First-principles data

AlAuCs2H6 [Cm], constrained to the Cs2AuGaH6 lattice | DD-RSH-CAM | calculated direct band gap 5.811 eV
K2Mn2O3 [P21/c] | r²SCAN+U | ⟨q_Bader⟩(K) 0.79 e | ⟨q_Bader⟩(Mn) 1.37 e | ⟨q_Bader⟩(O) -1.44 e
Ru3MnSc4 [I4/mmm] | r2SCAN meta-GGA | N_3d(E_F) of Sc in states/(eV·Sc atom) 0.47 | N_3d(E_F) of Mn in states/(eV·Mn atom) 0.35 | N_4d(E_F) of Ru in states/(eV·Ru atom) 0.28
Sn3MgSSe3 [R3m] | vdW-DF2 (remark: doubtful: the cell's symmetry or starting geometry may have kept it from a lower structure) | calculated E_g 0.67 eV
AsTeS2(010) surface [P1], S termination above Te and, on the other side, S termination above AsTe | r²SCAN+rVV10 | averaged surface energy E_surf 0.14 J/m2 | cleavage energy 17.8 meV Å⁻² | mean direction-averaged surface stress (tensile positive) -0.2 N/m
Zn3LaGe [Cmcm] | r2SCAN meta-GGA | electric field gradient V_zz at La 5.64 ×10²¹ V/m² | η of the EFG at La 0.04 | La quadrupolar coupling magnitude 28.1 MHz | highest-frequency La NQR line 6.02 MHz | electric field gradient V_zz at Ge -2.02 ×10²¹ V/m² | η of the EFG at Ge 0.97
In3AgPd2YLa2 [Amm2] | r2SCAN meta-GGA | Im ε_inter at ħω = 3 eV 12 | Im ε_inter at ħω = 5 eV 6.3
Sr3La3YTe8 [R-3m] | r²SCAN+rVV10 | resistivity–mean free path product along the worst axis 38.8 ×10⁻¹⁶ Ω m²
ZnSr2SbP [P21/m], at T = 300 K | r²SCAN+rVV10 | median speed of heat-carrying phonons along the lowest-κ direction 1.3 km/s | median lifetime of heat-carrying phonons along the direction of lowest thermal conductivity 12 ps
Rb4OBr2 [I4/mmm] | r²SCAN+rVV10 | shear modulus 7.3 GPa | E-modulus 19.2 GPa | Poisson's ratio ν 0.31 | theoretical density 3.47 g/cm³ | modulus of hydrostatic compression 17.2 GPa | universal anisotropic index 2.5
CaY8 [I4/mmm] | r2SCAN meta-GGA | N_3d(E_F) of Ca in states/(eV·Ca atom) 0.49 | N_4d(E_F) of Y in states/(eV·Y atom) 0.90
WIn2O4 [P-3m1] | r²SCAN+U | atomic volume 19.3 Å³/atom